Simulation summary

DFT (r2SCAN) run on MgTi2FeIr2Al2 (P-4m2) finished: bulk modulus B = 163 GPa
DD-r²SCANH with spin-orbit coupling run on Ca4TeSe3 (R3m) finished: bandgap difference (lowest direct − fundamental, DD-r2SCANH) = 0.00 eV
DFT (r2SCAN) run on TiV2Cr (P4/mmm) finished: average interband dielectric loss factor ε″ over the 800–2500 nm band = 28
DFT-PBEsol run on Hf2Co2In (P4/mbm) finished: mean density of states in a window of roughly ±0.2 eV centred on EF = 0.855 states/eV per atom, isotropic shear modulus μ (Hill approximation) = 64.12 GPa, Young's modulus (Voigt–Reuss–Hill average) = 169.2 GPa, stiffness matrix element C11 = 227.3 GPa, stiffness matrix element C12 = 114.0 GPa, stiffness matrix element C13 = 126.8 GPa
DFT (r2SCAN) run on Fe5B3 (I4/mcm) finished: E_f = -0.2 eV/atom
DFT (r2SCAN) run on Rh2O3(II)-type indium oxide, biaxial ε∥ = +3%, (001) plane finished: low-frequency dielectric constant = 15
r²SCAN+rVV10 run on C16H16ClMnN2O3 (P2_1) finished: net magnetic moment μ = 0.0 μB per atom
r²SCAN+rVV10 run on KAl2IrO6 (P312) finished: volumetric mass density = 4.55 g/cm3, energy relative to the most stable decomposition products = 112 meV per atom, atomization energy per atom = 5.51 eV/atom
DFT (r2SCAN) run on La3WO6Cl3 (P6_3/m) finished: average on-site IFC (La) = 157 N/m, average on-site IFC (W) = 667 N/m, average on-site IFC (O) = 208 N/m, average on-site IFC (Cl) = 71 N/m
DFT (r2SCAN) run on Si–B–Ba–O–N glass (29.4 at.% Si, 4.5 at.% B, 3.3 at.% Ba, 50.9 at.% O and 11.9 at.% N) (remark: a learned potential made the glass) finished: total dielectric constant (electronic + ionic) = 5.661
r²SCAN+rVV10 run on AuSeBr (Pnma) finished: selenium electric field gradient (Vzz) = 6.40 ×10²¹ V/m², EFG asymmetry parameter η at the Se site = 0.32, bromine electric field gradient (Vzz) = 48.3 ×10²¹ V/m², EFG asymmetry parameter η at the Br site = 0.01, magnitude of CQ(Br) = 360 MHz, highest Br NQR frequency = 180 MHz
hybrid DFT (HSE06) run on MgGeN2 (magnesium germanium nitride) (I-42d), Ge_i (remark: further charges may be stable) finished: (1+/2+) charge transition level above the VBM = 2.68 eV, (1+/2+) charge transition level below the CBM = 1.28 eV
DFT-PBEsol run on Li2PbGeSe3S (Cm) finished: E_f = -0.8 eV/atom
r²SCAN+rVV10 run on Ba3BPS7 (Pnma) finished: me*[010] = 0.51 m0, electron effective mass me* along the c direction = 1.4 m0, electron m* (∥ a) = 2.0 m0
hybrid DFT (HSE06) run on Fr3NaCl4 (Amm2) finished: calculated minimum direct band gap = 5.62 eV, bandgap calculated with spin–orbit coupling (SOC) = 5.49 eV, calculated minimum vertical band gap in the presence of SOC = 5.49 eV
r²SCAN+rVV10 run on Rb3KAg2Sb2 (Pm) finished: volume = 36 Å³/atom